DFT results

compound; symmetry; case; method; density of states N(E) averaged over approximately EF ± 0.2 eV [states/eV per atom]
Mo4InC2As; P-6m2; on the lattice of V4InC2As; HSE12s; 0.431